Simulation summary

Q: What does PBEsol with the coupling to phonons give for Nb₂Be in I4/mcm?
A: The Sommerfeld constant γ is 8.06 mJ/(mol K²).

Task: estimate the PBEsol with the coupling to phonons result for BaSrGa₄ in P6/mmm.
Answer: Sommerfeld constant γ 12.96 mJ/(mol K²)

Task: estimate the PBEsol with the coupling to phonons result for ZrBeB in I4₁md.
Answer: Sommerfeld constant γ 4.51 mJ/(mol K²)

Q: What does PBEsol with the coupling to phonons give for Mg₃Ga₂Al₄ in P-62m?
A: The Sommerfeld constant γ is 9.05 mJ/(mol K²).